- TiVMn2 in No. 123, Sn as a dilute alloying solute: r²SCAN (remark: it replaces Ti; with a chemical potential of -0.21 eV for the replaced atom) heat of solution with respect to the pure elemental solute -0.06 eV
- η-Mo3Fe3N in Fd-3m, dilute O solute on N's site: r²SCAN (remark: with a chemical potential of -1.09 eV for the replaced atom) heat of solution with respect to the pure elemental solute -1.78 eV
- B33 TiNi in Cmcm, dilute Si solute: r²SCAN (remark: it replaces Ni; with a chemical potential of -0.76 eV for the replaced atom) heat of solution with respect to the pure elemental solute -1.08 eV
- MnP-type NiSi in No. 62, V as a dilute alloying solute: r²SCAN (remark: it replaces Ni; with a chemical potential of -0.85 eV for the replaced atom) heat of solution with respect to the pure elemental solute 0.37 eV
- CaMg2Au in No. 63, Mn as a dilute alloying solute: r²SCAN (remark: it replaces Mg; with a chemical potential of -0.05 eV for the replaced atom) heat of solution with respect to the pure elemental solute 0.60 eV
- β-Mo2N, W as a dilute alloying solute: r²SCAN (remark: it replaces Mo; with a chemical potential of 0.0 eV for the replaced atom) heat of solution with respect to the pure elemental solute 0.23 eV
- δ-WN in P-6m2, dilute Rh solute: r²SCAN (remark: it replaces W; with a chemical potential of 0.0 eV for the replaced atom) heat of solution with respect to the pure elemental solute -0.17 eV
- Cu2MnAl Heusler alloy, Sb as a dilute alloying solute: r²SCAN (remark: it replaces Al; with a chemical potential of -0.54 eV for the replaced atom) heat of solution with respect to the pure elemental solute 0.80 eV
- NbN in No. 225, dilute La dopant on a Nb site: r²SCAN (remark: with a chemical potential of -0.69 eV for the replaced atom) heat of solution with respect to the pure elemental solute -1.25 eV